Simulation summary

formula & symmetry & system & functional & result & experiment \\
\hline
Sr2MnAlO5 & Pmc21 & - & r²SCAN & ρ 4.76 g/cm^3; cohesive energy 5.67 eV/atom & - \\
BiTi2NS2 & R-3m & - & r²SCAN & ρ 6.27 g/cm^3; energy relative to the most stable decomposition products 99 meV atom⁻¹; cohesive energy 5.02 eV/atom; electronic density of states at the Fermi level N(E$_{F}$) 0.35 per eV per atom & - \\
LiCr(BF$_{4}$)F$_{2}$ & P-1 & - & r²SCAN+U & ρ 2.45 g/cm^3; energy relative to the most stable decomposition products 85 meV atom⁻¹ & - \\
LaAuSn & P-6m2 & no spin & r²SCAN & ρ 9.54 g/cm^3; cohesive energy 4.45 eV/atom; electronic density of states at the Fermi level N(E$_{F}$) 0.243 per eV per atom & - \\
FrFeF$_{3}$ & Ama2 & - & r²SCAN+U & ρ 6.39 g/cm^3; energy relative to the most stable decomposition products 10 meV atom⁻¹ & - \\
(HF)$_{4}$(ClF) & Cm & - & r²SCAN+D4 & ρ 1.93 g/cm^3; energy relative to the most stable decomposition products 34 meV atom⁻¹ & - \\
Sn$_{2}$I$_{3}$Br & R-3m & - & r²SCAN+rVV10 & ρ 4.89 g/cm^3; energy relative to the most stable decomposition products 26 meV atom⁻¹; cohesive energy 2.71 eV/atom & - \\
InGaPAs & P-4m2 & 2 + 2 superlattice & r²SCAN & ρ 4.987 g/cm^3; mean nearest-neighbour distance 2.475 Å; length of lattice vector a 4.078 Å; c 11.63 Å; mean In–neighbor distance (4 nearest neighbors) 2.573 Å; mean Ga–neighbor distance (4 nearest neighbors) 2.440 Å & - \\
BaIn$_{2}$PbBi & I-4m2 & - & r²SCAN & ρ 7.70 g/cm^3; energy relative to the most stable decomposition products 56 meV atom⁻¹; cohesive energy 2.84 eV/atom; electronic density of states at the Fermi level N(E$_{F}$) 0.35 per eV per atom & - \\
Li$_{2}$HgGeSe$_{4}$ & Pc & - & r²SCAN & ρ 4.99 g/cm^3; energy relative to the most stable decomposition products -5 meV atom⁻¹; cohesive energy 2.96 eV/atom & Li2HgGeSe4 (orthorhombic, Pmn21): density 5.119 g/cm³ (calculated from X-ray cell) \\
ZrFe$_{2}$Si$_{2}$ & I4/mmm & - & r²SCAN & ρ 6.03 g/cm^3; energy relative to the most stable decomposition products -22 meV atom⁻¹; cohesive energy 5.43 eV/atom; electronic density of states at the Fermi level N(E$_{F}$) 0.26 per eV per atom & - \\
Ca$_{4}$LaC$_{2}$ & I4/mmm & - & r²SCAN & ρ 2.43 g/cm^3; cohesive energy 4.05 eV/atom; electronic density of states at the Fermi level N(E$_{F}$) 0.71 per eV per atom & - \\
VZrTi$_{2}$N$_{4}$ & P4/mmm & - & r²SCAN & ρ 6.047 g/cm^3; mean nearest-neighbour distance 2.061 Å; length of lattice vector a 3.060 Å; c 8.617 Å; mean distance d$_{avg}$ of the 6 nearest atoms from the V site 2.136 Å & - \\
LuHg$_{2}$ & P6/mmm & - & r²SCAN & ρ 14.00 g/cm^3; energy relative to the most stable decomposition products 15 meV atom⁻¹; cohesive energy 2.12 eV/atom; electronic density of states at the Fermi level N(E$_{F}$) 0.50 per eV per atom & - \\
BaSrBiS4 & P-1, no. 2 & - & r²SCAN+rVV10 & ρ 4.77 g/cm^3; cohesive energy 4.27 eV/atom & - \\
Ba2HgO3 & R-3m & - & r²SCAN+rVV10 & ρ 6.49 g/cm^3; energy relative to the most stable decomposition products 7 meV atom⁻¹; cohesive energy 4.42 eV/atom & - \\
defect chalcopyrite CdIn$_{2}$Te$_{4}$ & - & - & r²SCAN+rVV10 & ρ 5.73 g/cm^3; energy relative to the most stable decomposition products -18 meV atom⁻¹; cohesive energy 2.85 eV/atom & density 5.9 g/cm³ (defect chalcopyrite) \\
hausmannite (Mn$_{3}$O$_{4}$) & - & - & r²SCAN & ρ 4.88 g/cm^3; energy relative to the most stable decomposition products -61 meV atom⁻¹; cohesive energy 5.09 eV/atom & density 4.86 g/cm³ (298 K), cohesive energy 3226.6 kJ/mol (298 K) \\
Sc$_{3}$SiN & Pm-3m & - & GGA-PBE & ρ 3.59 g/cm^3; energy relative to the most stable decomposition products 52 meV atom⁻¹; cohesive energy 5.56 eV/atom; electronic density of states at the Fermi level N(E$_{F}$) 0.58 per eV per atom & - \\
IrNbO2Cl4 & C2/m & - & r²SCAN+rVV10 & ρ 4.64 g/cm^3; energy relative to the most stable decomposition products 228 meV atom⁻¹; cohesive energy 4.59 eV/atom & - \\
MgCdGeSe$_{4}$ & Pnma & - & r²SCAN & ρ 4.98 g/cm^3; cohesive energy 3.15 eV/atom & - \\
YPt$_{2}$Al$_{3}$ & P6/mmm & - & GGA-PBE & ρ 8.74 g/cm^3; energy relative to the most stable decomposition products 53 meV atom⁻¹; cohesive energy 5.26 eV/atom; electronic density of states at the Fermi level N(E$_{F}$) 0.42 per eV per atom & YPt2Al3 (YPt2Al3 type, Cmmm): density 8.93 g/cm³ (single crystal, X-ray density, single-crystal XRD) \\
Lu$_{2}$Hf$_{3}$O$_{9}$ & Cm & - & GGA-PBE & ρ 9.81 g/cm^3; energy relative to the most stable decomposition products 45 meV atom⁻¹; cohesive energy 7.42 eV/atom & - \\
UOs$_{2}$ & P6$_{3}$/mmc & - & r²SCAN & ρ 19.35 g/cm^3; energy relative to the most stable decomposition products 27 meV atom⁻¹; cohesive energy 7.39 eV/atom; electronic density of states at the Fermi level N(E$_{F}$) 1.13 per eV per atom & UOs2 (MgCu2 type (C15), Fd-3m): density 19.42 g/cm³ (297 K, X-ray powder diffraction) \\
Cs$_{3}$Rb$_{3}$Se$_{2}$S$_{4}$ & P-62m & - & r²SCAN+rVV10 & ρ 3.44 g/cm^3; energy relative to the most stable decomposition products 45 meV atom⁻¹; cohesive energy 2.97 eV/atom & - \\
NaClO$_{2}$ & C2/c & - & r²SCAN+rVV10 & ρ 2.64 g/cm^3; energy relative to the most stable decomposition products 321 meV atom⁻¹; cohesive energy 2.82 eV/atom & density 2.5 g/cm³ \\
LiMg2MnH6 & P-3m1 & - & r²SCAN & ρ 2.13 g/cm^3; cohesive energy 2.47 eV/atom & - \\
K$_{2}$CuP & Cmcm & - & GGA-PBE & ρ 2.67 g/cm^3; energy relative to the most stable decomposition products -24 meV atom⁻¹; cohesive energy 2.53 eV/atom & - \\
Eu$_{2}$TiO$_{5}$ & P2$_{1}$/m & - & r²SCAN & ρ 6.39 g/cm^3; cohesive energy 6.20 eV/atom & - \\
HfIrSn & P-62m & - & r²SCAN & ρ 14.28 g/cm^3; cohesive energy 6.33 eV/atom; electronic density of states at the Fermi level N(E$_{F}$) 0.17 per eV per atom & - \\
Ag2BrCl & P4mm & - & vdW-DF-cx & ρ 6.29 g/cm^3; energy relative to the most stable decomposition products 41 meV atom⁻¹ & - \\
Heusler Pd$_{2}$ZrAl & - & - & r²SCAN+rVV10 & ρ 8.37 g/cm^3; energy relative to the most stable decomposition products 22 meV atom⁻¹; cohesive energy 5.48 eV/atom; electronic density of states at the Fermi level N(E$_{F}$) 0.64 per eV per atom & - \\